Computed values

Cs2InBiI6 (space group Fm-3m), -3% biaxial strain in the (111) plane; DFT (r2SCAN); cell volume per atom: 49.0 Å³ per atom